Simulation summary

[r2SCAN+rVV10] HgSc2SnS6 (space group I41/amd): conventional cell volume (Z = 8) = 1846 Å³, volume per atom = 23.07 Å³
[DFT-r2SCAN] cubic CsSnBr3 (space group Pm-3m): conventional cell volume = 197.8 Å³, number of formula units Z = 1
[rMS-RPBEl] CaLiBi (space group P63/mmc): conventional cell volume (Z = 2) = 161.9 Å³
[SevenNet-l3i5 (machine-learned potential)] Ba2MoO4 (space group #139): conventional cell volume = 232.8 Å³, number of formula units Z = 2, volume per atom = 16.63 Å³
[DFT-r2SCAN] Al3NZr3 (space group #227): conventional cell volume (Z = 16) = 1844 Å³, volume per atom = 16.46 Å³
[DFT (LDA)] AgAl6Cu (space group #123): conventional cell volume = 121.9 Å³, number of atoms in the cell = 8
[r2SCAN+rVV10] ClMoNa3O4 (space group #129): conventional cell volume = 289.1 Å³, number of formula units Z = 2
[r2SCAN+rVV10] CaHNaO2 (space group #4): conventional cell volume (10 atoms) = 111.3 Å³
[DFT-PBE] MoP (space group Pnma): conventional cell volume (8 atoms) = 116.6 Å³
[DFT-PBEsol] SrLa4 (space group I4/mmm): conventional cell volume = 367.0 Å³, number of formula units Z = 2, volume per atom = 36.70 Å³
[DFT-PBE] Hf3ZrO8 (space group P-4m2): conventional cell volume (12 atoms) = 136.6 Å³
[DFT (LDA)] BrF2Na (space group #194): conventional cell volume (8 atoms) = 134.3 Å³